Simulation summary

HfCr4In3 (space group P4/mmm) by AM05 (remark: another spin order may be lower) => magnetic moment per formula unit 10.15 μB
LuBiCl6 (lutetium bismuth chloride) (space group No. 38) by DFT-r2SCAN => magnetic moment per formula unit 0.00 μB
Ca2FeReO6 (calcium iron rhenium oxide) (space group No. 14) by PBE+U => magnetic moment per formula unit 3.0 μB
Al2BaHfOs3PtZr (space group No. 59) by DFT-PBEsol => magnetic moment per formula unit 0.00 μB
NaMgAlF6 (sodium magnesium aluminum fluoride) (space group No. 12) by DFT-r2SCAN => magnetic moment per formula unit 0.00 μB
URhSb (uranium rhodium antimonide) (space group No. 216) by DFT-PBEsol (remark: other calculations of this phase find no net moment) => magnetic moment per formula unit 2.00 μB
Cs6W2MoO12 (cesium tungsten molybdenum oxide) (space group No. 70) by DFT-r2SCAN => magnetic moment per formula unit 0.00 μB
Y8PdAg2 intermetallic (space group No. 12) by DFT-r2SCAN => magnetic moment per formula unit 1.23 μB
V3GaN (vanadium gallium nitride) (space group No. 63) by DFT-r2SCAN (remark: the magnetic order is undecided) => magnetic moment per formula unit 0.00 μB
Fe3CoAl4 (space group P4/mmm) by DFT-r2SCAN => magnetic moment per formula unit 0.99 μB
Mn2FeCoNi8 intermetallic (space group No. 69) by AM05 (remark: not the ground state) => magnetic moment per formula unit 14.68 μB
CoPdNi4 (space group Cmmm) by DFT-PBEsol (remark: another spin order may be lower) => magnetic moment per formula unit 4.74 μB
Zn8PdAl15O32 (zinc palladium aluminum oxide) (space group No. 12) by r2SCANh (remark: the magnetic order is undecided) => magnetic moment per formula unit 1.00 μB
Fe3O6S (space group No. 146) by DFT (LDA) (remark: another spin order may be lower) => magnetic moment per formula unit 4.03 μB
O10Po2Ti3 (space group No. 2) by DFT-HSE06 => magnetic moment per formula unit 0.00 μB
LaMg2Si2 (lanthanum magnesium silicide) (space group No. 139) by DFT-r2SCAN => magnetic moment per formula unit 0.00 μB